Computed values

Formula	Symmetry	System	Functional	Remark	Magnetic moment [μB per atom]
Mg2BN2Br	C2/c, No. 15	-	HSE06 hybrid DFT	-	0.00
NiFeV4	P4/mmm, No. 123	-	DFT (PBEsol)	-	0.19
MoV2Te4	C2/m	-	DFT (PBEsol)	doubtful	0.34
PdCu12Ca3O16	Fmm2, No. 42	-	HSE06 hybrid DFT	-	0.00
AmSi2	I41/amd, No. 141	-	r2SCAN meta-GGA	-	0.00
V3TiO9	Cc, No. 9	-	HSE06 hybrid DFT	the magnetic order is undecided	0.08
B19 TiAu	Pmma	+0.75% uniaxial strain along [010]	TASK	-	0.76
Li4Gd3Si4	Immm	-	r2SCAN meta-GGA	-	0.00
ReB3	P63/mmc	-	r2SCAN meta-GGA	-	0.00
IrCuBa2O6	I4/m, No. 87	-	r2SCAN meta-GGA	-	0.00
Ir2MnHf	Fm-3m, No. 225	-	PBEsol+SOC	-	1.21
Cu2BrCl3	C2/m, No. 12	-	r2SCAN+U+rVV10	-	0.00